DFT results

[r2SCAN+rVV10 with HSE06 band edges] As1 P1 Rb2 Zn2 [#187], Gd_Zn, 1c site (1/3, 2/3, 0) (remark: further charges may be stable): number of unpaired spins in the +1 charge state (4f electrons not counted) = 0.00, number of unpaired spins in the 0 charge state (4f electrons not counted) = 1
[DFT (PBEsol)] Be2 Hg1 S4 Zn1 [#111], -1% biaxial strain parallel to (001): lowest optical phonon frequency at Γ (imaginary shown as negative) = 66.11 cm^-1, average ε∞ = 6.645, directionally averaged long-wavelength refractive index = 2.578, optical anisotropy Δn (ne − no) = 0.085